First-principles data

| Crystal | Space group | Method | Average longitudinal optical (LO) phonon energy [meV] |
|---|---|---|---|
| monoclinic Ga$_3$AsS$_3$ | Cm | DFT (r2SCAN) | 32 |
| tetragonal ZnAlBS$_4$ | I$\bar{4}$ | DFT (r2SCAN) | 46 |
| rhombohedral Ba$_3$CaPdO$_6$ | R$\bar{3}$c | DFT (r2SCAN) | 47 |
| tetragonal MgBeSi$_2$As$_4$ | I$\bar{4}$ | DFT (r2SCAN) | 49 |